First-principles data

r2SCAN with HSE06 band edges run on Ca4LaO(BO3)3 (Cm), Ca on La's site (remark: further charges may be stable) finished: FWHM at 300 K of the luminescence from electron capture by a centre of charge 0 = 0.78 eV
r²SCAN run on CaMg6In6 intermetallic (No. 71) finished: V/N = 24.1 Å³/atom
r²SCAN run on cesium silver fluoride (Cs2AgF4) (No. 64) finished: shear elastic modulus = 11.8 GPa, Young's modulus = 31.4 GPa, Poisson's ratio = 0.33, ρ = 5.02 g/cc, bulk modulus B = 30.5 GPa, universal anisotropy = 1.0
r2SCAN+U run on lanthanum nickel cobalt oxide (La2NiCoO6) (No. 14) finished: site-resolved magnetic moment (Ni) = 1.54 μ_B, site-resolved magnetic moment (Co) = 1.44 μ_B
r2SCAN+rVV10 run on La8As3NSe4 (R-3m) finished: dip position in the reflection spectrum = 740 nm, reflectance at the local minimum of the reflection spectrum = 6 %
PET-OMat-S (machine-learned potential) run on Ag7Cu2Sn3 intermetallic (No. 156) finished: V/N = 19.1 Å³/atom
r²SCAN run on Ag2AlBS4 (101) (No. 82) finished: surface energy per unit area = 0.37 J m⁻²
r²SCAN run on barylite (BaBe2Si2O7) (No. 62) finished: F_vib including zero-point energy at 50 K = 98 meV atom⁻¹, F_vib including zero-point energy at 100 K = 96 meV atom⁻¹, F_vib including zero-point energy at 200 K = 90 meV atom⁻¹, F_vib including zero-point energy at 298 K = 78 meV atom⁻¹, F_vib including zero-point energy at 600 K = 12 meV atom⁻¹, F_vib including zero-point energy at 1000 K = -126 meV atom⁻¹
r²SCAN run on silver gold tantalum sulfide (AgAuTa2S4) (No. 164) finished: V/N = 18.7 Å³/atom
r2SCAN+rVV10 run on tetragonal BaMoO4(001)/tetragonal PbTiO3(100) junction finished: work of separation = 1.14 J m⁻², shortest interatomic distance across the interface = 2.18 Å, interface dipole = -0.657 eV
r²SCAN run on La4Rh7As6 (Im-3m) finished: mean Bader charge on lanthanum atoms = 1.57 e, mean Bader charge on rhodium atoms = -0.43 e, mean Bader charge on arsenic atoms = -0.55 e
r2SCAN, with independent particles run on strontium bismuth oxide (Sr5Bi3O12) (No. 2) finished: film extinction coefficient at 248 nm = 0.34, real part of the film's complex refractive index at 248 nm = 1.98
r²SCAN run on Sc3Au2In3 intermetallic (No. 189) finished: Sc 3d partial density of states at the Fermi level per eV per Sc atom = 0.75, Au 5d partial density of states at the Fermi level per eV per Au atom = 0.074, In 5s partial density of states at the Fermi level per eV per In atom = 0.044, In 5p partial density of states at the Fermi level per eV per In atom = 0.30
r2SCAN+rVV10 run on Ba2InO (Cmcm) finished: unscreened Drude plasma frequency ħω_p = 2.54 eV, minimum Drude plasma frequency over polarization directions = 0.89 eV, lowest plasmon frequency = 9.00 eV, solar absorptance at zero transmittance = 53 %, T_lum (film thickness 10 nm) = 34 %, spectral extent of optical hyperbolicity = 0.25 eV
r²SCAN run on Ga27As26N (No. 1) finished: compression modulus = 74 GPa
r²SCAN run on Nb3VS6 (P6322), Nb and V on each other's sites, charge: 0 finished: formation energy of a close antisite pair = 1.60 eV